Computed values

GGA-PBE predicts that SiC (space group Pmm2) has a cell volume V of 85.94 Å³ and a number of atoms in the cell of 8.
r2SCAN+D3(BJ) predicts that Ga₂Te₅ (space group I4/m) has a cell volume V (14 atoms) of 435.2 Å³.